Simulation summary

CuZn$_{2}$(PO$_{4}$)$_{2}$ in P-1; r²SCAN; second-order elastic constant C$_{44}$ 49.6 GPa; second-order elastic constant C$_{55}$ 41.7 GPa; second-order elastic constant C$_{66}$ 62.8 GPa; second-order elastic constant C$_{14}$ -17.7 GPa; second-order elastic constant C$_{15}$ 27.5 GPa; second-order elastic constant C$_{16}$ -3.6 GPa
CaNi(SO$_{4}$)$_{2}$ in C2/m; r²SCAN+U; second-order elastic constant C$_{11}$ 101 GPa; second-order elastic constant C$_{12}$ 39.5 GPa; second-order elastic constant C$_{13}$ 31.6 GPa; second-order elastic constant C$_{22}$ 186 GPa; second-order elastic constant C$_{23}$ 69.1 GPa; second-order elastic constant C$_{33}$ 109 GPa
scheelite-type silver periodate; r²SCAN; second-order elastic constant C$_{11}$ 79.6 GPa; second-order elastic constant C$_{12}$ 43.6 GPa; second-order elastic constant C$_{13}$ 41.7 GPa; second-order elastic constant C$_{33}$ 63.2 GPa; second-order elastic constant C$_{44}$ 13.8 GPa; second-order elastic constant C$_{66}$ 15.4 GPa
Ta$_{4}$RhPt$_{3}$ in C2/m; r²SCAN; second-order elastic constant C$_{44}$ 184 GPa; second-order elastic constant C$_{55}$ 130 GPa; second-order elastic constant C$_{66}$ 161 GPa; second-order elastic constant C$_{15}$ 5.8 GPa; second-order elastic constant C$_{25}$ -33.9 GPa; second-order elastic constant C$_{35}$ 42.6 GPa
vanadium digermanide in Fddd; r²SCAN; second-order elastic constant C$_{44}$ 43.3 GPa; second-order elastic constant C$_{55}$ 71.4 GPa; second-order elastic constant C$_{66}$ 73.8 GPa
Pt2HfAl in P63/mmc; r²SCAN; second-order elastic constant C$_{11}$ 317 GPa; second-order elastic constant C$_{12}$ 158 GPa; second-order elastic constant C$_{13}$ 128 GPa; second-order elastic constant C$_{33}$ 338 GPa; second-order elastic constant C$_{44}$ 70.3 GPa
ZrRh$_{3}$B in Pm-3m; r²SCAN; second-order elastic constant C$_{11}$ 420 GPa; second-order elastic constant C$_{12}$ 144 GPa; second-order elastic constant C$_{44}$ 88.2 GPa
LiMo$_{6}$Cl$_{13}$ in P-1; r²SCAN+U; second-order elastic constant C$_{44}$ 6.9 GPa; second-order elastic constant C$_{55}$ 8.6 GPa; second-order elastic constant C$_{66}$ 3.3 GPa; second-order elastic constant C$_{14}$ 0.8 GPa; second-order elastic constant C$_{15}$ 3.1 GPa; second-order elastic constant C$_{16}$ -1.8 GPa
Pb2HgO2Cl2 in C2/m; r²SCAN+rVV10; second-order elastic constant C$_{46}$ -3.2 GPa
Ba$_{6}$Mn$_{5}$O$_{16}$ in Cmce; r²SCAN+U; second-order elastic constant C$_{44}$ 69.1 GPa; second-order elastic constant C$_{55}$ 45.6 GPa; second-order elastic constant C$_{66}$ 41.9 GPa
Ca3Co2Si4O14 in Cm; r²SCAN+U; second-order elastic constant C$_{11}$ 146 GPa; second-order elastic constant C$_{12}$ 68.2 GPa; second-order elastic constant C$_{13}$ 26.8 GPa; second-order elastic constant C$_{22}$ 180 GPa; second-order elastic constant C$_{23}$ 47.4 GPa; second-order elastic constant C$_{33}$ 120 GPa
Ba$_{8}$MgAu$_{2}$ in C2/m; r²SCAN (remark: elastically unstable); second-order elastic constant C$_{44}$ 5.3 GPa; second-order elastic constant C$_{55}$ 10.7 GPa; second-order elastic constant C$_{66}$ -2.6 GPa; second-order elastic constant C$_{15}$ 0.7 GPa; second-order elastic constant C$_{25}$ -3.2 GPa; second-order elastic constant C$_{35}$ 1.1 GPa
Ag$_{3}$NiPd$_{3}$O$_{8}$ in C2/m; r²SCAN+U (remark: elastically unstable); second-order elastic constant C$_{44}$ -10.8 GPa; second-order elastic constant C$_{55}$ 5.4 GPa; second-order elastic constant C$_{66}$ 55.8 GPa; second-order elastic constant C$_{15}$ -7.6 GPa; second-order elastic constant C$_{25}$ -11.5 GPa; second-order elastic constant C$_{35}$ -16.8 GPa
Ba5Zn4In in P4/mmm; r²SCAN; second-order elastic constant C$_{11}$ 39.1 GPa; second-order elastic constant C$_{12}$ 14.4 GPa; second-order elastic constant C$_{13}$ 15.7 GPa; second-order elastic constant C$_{33}$ 39.9 GPa; second-order elastic constant C$_{44}$ 18.9 GPa; second-order elastic constant C$_{66}$ 19.1 GPa
NaY(PO$_{4}$)F in C2/m; r²SCAN; second-order elastic constant C$_{11}$ 192 GPa; second-order elastic constant C$_{12}$ 49.3 GPa; second-order elastic constant C$_{13}$ 91.8 GPa; second-order elastic constant C$_{22}$ 251 GPa; second-order elastic constant C$_{23}$ 55.8 GPa; second-order elastic constant C$_{33}$ 189 GPa
barytocalcite barium calcium carbonate; r²SCAN; second-order elastic constant C$_{46}$ -13.5 GPa
CuAuSe$_{3}$S in P2$_{1}$/m; r²SCAN; second-order elastic constant C$_{44}$ 28.0 GPa; second-order elastic constant C$_{55}$ 23.8 GPa; second-order elastic constant C$_{66}$ 27.7 GPa; second-order elastic constant C$_{15}$ 2.0 GPa; second-order elastic constant C$_{25}$ 0.3 GPa; second-order elastic constant C$_{35}$ 17.6 GPa
Au4GaSb in P-1; r²SCAN; second-order elastic constant C$_{11}$ 98.5 GPa; second-order elastic constant C$_{12}$ 90.7 GPa; second-order elastic constant C$_{13}$ 85.4 GPa; second-order elastic constant C$_{22}$ 137 GPa; second-order elastic constant C$_{23}$ 101 GPa; second-order elastic constant C$_{33}$ 116 GPa
Ca$_{2}$HfVO$_{6}$ in P2$_{1}$/c; r²SCAN+U; second-order elastic constant C$_{11}$ 290 GPa; second-order elastic constant C$_{12}$ 149 GPa; second-order elastic constant C$_{13}$ 99.9 GPa; second-order elastic constant C$_{22}$ 307 GPa; second-order elastic constant C$_{23}$ 103 GPa; second-order elastic constant C$_{33}$ 328 GPa
CaY$_{2}$Cu$_{2}$Al$_{7}$ in R-3m; r²SCAN; second-order elastic constant C$_{11}$ 168 GPa; second-order elastic constant C$_{12}$ 37.7 GPa; second-order elastic constant C$_{13}$ 49.1 GPa; second-order elastic constant C$_{33}$ 178 GPa; second-order elastic constant C$_{44}$ 70.6 GPa; second-order elastic constant C$_{14}$ -3.4 GPa
Nb$_{5}$Ga$_{4}$ in P6$_{3}$/mcm; r²SCAN; second-order elastic constant C$_{11}$ 319 GPa; second-order elastic constant C$_{12}$ 110 GPa; second-order elastic constant C$_{13}$ 91.3 GPa; second-order elastic constant C$_{33}$ 318 GPa; second-order elastic constant C$_{44}$ 89.4 GPa
Sr$_{4}$Rh$_{2}$Zn$_{3}$ in C2/m; r²SCAN; second-order elastic constant C$_{11}$ 54.2 GPa; second-order elastic constant C$_{12}$ 29.3 GPa; second-order elastic constant C$_{13}$ 21.0 GPa; second-order elastic constant C$_{22}$ 72.8 GPa; second-order elastic constant C$_{23}$ 18.5 GPa; second-order elastic constant C$_{33}$ 47.3 GPa
BaB$_{4}$S$_{7}$ in Pmn2$_{1}$; r²SCAN; second-order elastic constant C$_{11}$ 121 GPa; second-order elastic constant C$_{12}$ 44.7 GPa; second-order elastic constant C$_{13}$ 31.9 GPa; second-order elastic constant C$_{22}$ 152 GPa; second-order elastic constant C$_{23}$ 21.7 GPa; second-order elastic constant C$_{33}$ 159 GPa
Rb$_{2}$CuRhCl$_{6}$ in Fm-3m; r²SCAN; second-order elastic constant C$_{11}$ 56.7 GPa; second-order elastic constant C$_{12}$ 38.0 GPa; second-order elastic constant C$_{44}$ 22.7 GPa
YSc$_{4}$In$_{5}$ in P4/mmm; r²SCAN; second-order elastic constant C$_{11}$ 83.7 GPa; second-order elastic constant C$_{12}$ 61.4 GPa; second-order elastic constant C$_{13}$ 59.8 GPa; second-order elastic constant C$_{33}$ 97.4 GPa; second-order elastic constant C$_{44}$ 59.0 GPa; second-order elastic constant C$_{66}$ 49.3 GPa
CuTi$_{2}$Te$_{4}$ in Fd-3m; r²SCAN+rVV10; second-order elastic constant C$_{11}$ 96.6 GPa; second-order elastic constant C$_{12}$ 50.2 GPa; second-order elastic constant C$_{44}$ 25.9 GPa
La3Ga5SiO14 in P3; r²SCAN; second-order elastic constant C$_{11}$ 140 GPa; second-order elastic constant C$_{12}$ 65.8 GPa; second-order elastic constant C$_{13}$ 60.1 GPa; second-order elastic constant C$_{33}$ 224 GPa; second-order elastic constant C$_{44}$ 50.2 GPa; second-order elastic constant C$_{14}$ 10.8 GPa
C10H10Cl4MnN2 in C2/c; r²SCAN+rVV10; second-order elastic constant C$_{11}$ 43.7 GPa; second-order elastic constant C$_{12}$ 16.1 GPa; second-order elastic constant C$_{13}$ 33.6 GPa; second-order elastic constant C$_{22}$ 56.6 GPa; second-order elastic constant C$_{23}$ 15.0 GPa; second-order elastic constant C$_{33}$ 49.8 GPa
RbCrCl3 in P-1; r²SCAN+U+rVV10; second-order elastic constant C$_{44}$ 12.0 GPa; second-order elastic constant C$_{55}$ 5.7 GPa; second-order elastic constant C$_{66}$ 3.3 GPa; second-order elastic constant C$_{14}$ -0.3 GPa; second-order elastic constant C$_{15}$ 5.4 GPa; second-order elastic constant C$_{16}$ -4.7 GPa
Sn$_{4}$SI$_{6}$ in C2/m; r²SCAN+rVV10; second-order elastic constant C$_{11}$ 27.3 GPa; second-order elastic constant C$_{12}$ 15.4 GPa; second-order elastic constant C$_{13}$ 14.3 GPa; second-order elastic constant C$_{22}$ 38.7 GPa; second-order elastic constant C$_{23}$ 15.6 GPa; second-order elastic constant C$_{33}$ 29.4 GPa
Cu$_{2}$ZnSiSe$_{3}$S in Cm; r²SCAN; second-order elastic constant C$_{44}$ 44.0 GPa; second-order elastic constant C$_{55}$ 45.8 GPa; second-order elastic constant C$_{66}$ 21.0 GPa; second-order elastic constant C$_{15}$ -0.4 GPa; second-order elastic constant C$_{25}$ -0.5 GPa; second-order elastic constant C$_{35}$ -0.7 GPa
Sr$_{2}$Ag$_{2}$In$_{3}$ in C2/m; r²SCAN; second-order elastic constant C$_{46}$ -1.0 GPa